Calculated properties

VAs6O12 (R-3) was studied in DFT (r2SCAN), where its unit cell volume (hexagonal axes, 57 atoms) equals 816.2 Å³.
orthorhombic Mn2Pt5Si (Pbam) was studied in DFT (r2SCAN), where its unit cell volume (16 atoms) equals 234.2 Å³.
orthorhombic PtSiTa (Pnma) was studied in r²SCAN+SOC, where its unit cell volume equals 180.5 Å³ and its number of atoms in the cell equals 12.
Within r²SCAN+rVV10, Bi2CuCoO6 (R3) is found to have a unit cell volume (hexagonal axes) of 339.9 Å³ and a number of atoms in the cell of 30.
tetragonal Ba4Fe2I4Te5 (I4/m) was studied in r²SCAN+rVV10, where its unit cell volume (30 atoms) equals 1119 Å³.
monoclinic As8P6Sr3 (P21/c) was studied in r²SCAN+rVV10, where its unit cell volume (34 atoms) equals 850.0 Å³.
Within DFT (PBEsol), hexagonal BaSe2Ta (P-6m2) is found to have a unit cell volume of 104.5 Å³ and a number of atoms in the cell of 4.
Within DFT (PBEsol), SrCa3Hf4Sb8 (R-3m) is found to have a unit cell volume (hexagonal axes) of 1316 Å³ and a number of formula units Z of 3.
Within DFT (PBE), tetragonal AlIn2N3 (I-4m2) is found to have a unit cell volume (Z = 2) of 168.9 Å³ and a volume per atom of 14.07 Å³.
rhombohedral Ba2GaPd2 (R-3m) was studied in r²SCAN+rVV10, where its unit cell volume (hexagonal axes, Z = 3) equals 477.8 Å³.
monoclinic Cd2O8SSe (Pm) was studied in DFT (PBE), where its unit cell volume equals 165.3 Å³ and its number of formula units Z equals 1.
cubic La2MgTe4 (Fd-3m) was studied in r²SCAN+rVV10, where its unit cell volume (56 atoms) equals 2160 Å³.
Within r²SCAN+D4, orthorhombic C3H3S2I (Cmcm) is found to have a unit cell volume (36 atoms) of 722.2 Å³.
rhombohedral CuSe2Zn (R3m) was studied in DFT (r2SCAN), where its unit cell volume (hexagonal axes) equals 257.2 Å³ and its number of formula units Z equals 3.
orthorhombic Ge3Sn2 (Imma) was studied in GFN1-xTB (tight binding), where its unit cell volume equals 547.4 Å³ and its number of formula units Z equals 4.
Within DFT (PBE), tetragonal Hf2O8ScTa (I-4) is found to have a unit cell volume (Z = 2) of 268.0 Å³.
marcasite-type ruthenium dinitride was studied in DFT (PBEsol), where its unit cell volume (6 atoms) equals 52.73 Å³ and its volume per atom equals 8.788 Å³.
cubic AuHfMgZn (F-43m) was studied in DFT (LDA), where its unit cell volume equals 266.9 Å³ and its number of formula units Z equals 4.
Within DFT (PBEsol), orthorhombic IrOY3 (Cmcm) is found to have a unit cell volume of 392.9 Å³, a number of atoms in the cell of 20 and a volume per atom of 19.64 Å³.
Within r²SCAN+SOC, monoclinic CdCsInP2 (C2/m) is found to have a unit cell volume (Z = 4) of 619.4 Å³ and a volume per atom of 30.97 Å³.
Within DFT (PBE), rhombohedral PbSi6Sn (R3m) is found to have a unit cell volume (hexagonal axes) of 583.4 Å³, a number of atoms in the cell of 24 and a volume per atom of 24.31 Å³.
Within EAM (force field), L12 AgAu3 is found to have a unit cell volume (4 atoms) of 67.21 Å³.
Within r²SCAN+U, tetragonal Cl6Cs2MnNa (I4/mmm) is found to have a unit cell volume of 561.8 Å³, a number of atoms in the cell of 20 and a volume per atom of 28.09 Å³.
cubic InZr3 (Pm-3m) was studied in DFT (r2SCAN), where its unit cell volume equals 89.08 Å³, its number of atoms in the cell equals 4 and its volume per atom equals 22.27 Å³.
tetragonal MnO6Sr2Ti (P4/mmm) was studied in r²SCAN+U, where its unit cell volume (10 atoms) equals 114.3 Å³ and its volume per atom equals 11.43 Å³.
tetragonal Cu6La2P5 (I4/mmm) was studied in DFT (r2SCAN), where its unit cell volume (Z = 2) equals 423.3 Å³ and its volume per atom equals 16.28 Å³.
orthorhombic Nb3TaW4 (Cmmm) was studied in DFT (r2SCAN), where its unit cell volume (16 atoms) equals 269.5 Å³ and its volume per atom equals 16.85 Å³.
Within DFT (r2SCAN), rhombohedral AgLiNbO6Ta (R3) is found to have a unit cell volume (hexagonal axes, 30 atoms) of 348.7 Å³.
Within r²SCAN-L, hexagonal CrNb3 (P63/mmc) is found to have a unit cell volume of 407.1 Å³, a number of formula units Z of 6 and a volume per atom of 16.96 Å³.
orthorhombic MoNi3 (Pmmm) was studied in optB88-vdW, where its unit cell volume (Z = 1) equals 48.10 Å³.
monoclinic As4HfPd4Zr2 (Pm) was studied in DFT (r2SCAN), where its unit cell volume equals 199.3 Å³ and its number of atoms in the cell equals 11.
Within SCAN+rVV10, In2ZnGeN4 (Pm) is found to have a unit cell volume (8 atoms) of 107.9 Å³ and a volume per atom of 13.49 Å³.